At the HSE level, Cs2VCl4F2 (C2/m) shows a calculated band gap E_g of 3.1 eV.

At the HSE06+D3(BJ) level, C22H12N2O2S (P-1) (at 1 GPa) shows a calculated band gap E_g of 1.4 eV.

According to HSE, NiPa2Si3 (Pmm2) has a calculated band gap E_g of 0.0 eV.

According to GGA-PBEsol, BiSn3InCu3 (Pmm2) has a calculated band gap E_g of 0.0 eV.

According to r²SCAN+rVV10, Cd3SeS2 (Fdd2) has a calculated band gap E_g of 1.3 eV.

According to HSE, Li(H2S)(SH) (C2/m) has a calculated band gap E_g of 5.1 eV.

At the HSE level, hexagonal BiK3 (P63cm) shows a calculated band gap E_g of 0.5 eV.

At the r²SCAN level, ScMg2LiSe4 (P2/m) shows a calculated band gap E_g of 1.4 eV.

At the HSE level, Sc8Te3Se9 (C2) (ε_biax = +1.5% in the (010) plane) shows a calculated band gap E_g of 1.3 eV.

According to r²SCAN, BeAu2SiS4 (I222) has a calculated band gap E_g of 1.1 eV.

According to GGA-PBEsol, WB4 (Immm) has a calculated band gap E_g of 0.0 eV.

At the HSE12+SOC level, Ru4SrBaP4 (Cmmm) shows a calculated band gap E_g of 0.0 eV.

At the GW (G0W0@HSE06) level, CdLi2GeS3Te (Cm) shows a calculated band gap E_g of 3.1 eV.

At the HSE level, Ni2S3 (R-3) shows a calculated band gap E_g of 0.2 eV.

According to HSE, CuLaBaS3 (Cmcm) has a calculated band gap E_g of 2.2 eV.

According to HSE, alpha-Mg2C3 has a calculated band gap E_g of 2.5 eV.